First-principles data

Compound	Space group	Functional	Result
Bi2Br3Cl3	P312	r2SCAN+rVV10	unit cell volume 528.8 Å³; number of atoms in the cell 16
VCu2Zn	P4/mmm	GGA-PBEsol	unit cell volume 48.77 Å³; number of formula units Z 1; volume per atom 12.19 Å³